Formula  Space group  Theory  Remark  Magnetic moment [μB per formula unit]
Mn3TeO6  R-3  HSE  not the ground state  15.0
La2Fe3Co2Ni12  R-3m  r²SCAN  -  18.11
CrGa4  Pnnm  r²SCAN  -  0.00
In2SiO5  C2/c  HSE  -  0.00
CaPbF4  I41/amd  r²SCAN  -  0.00
CsGaOBr2  P-4  r²SCAN  -  0.00
FeO  Immm  r2SCAN+U  the magnetic order is undecided  0.00
V4O7  P-1  BEEF-vdW  -  6.00
Na2Fe2MoO5  C2/m  r2SCAN+U  -  0.00
U3As4  I-43d  GGA-PBEsol  -  5.91
TaMnPd6  P4/mmm  HSE  -  4.71
SiO(O2)  C2/c  r²SCAN  -  0.00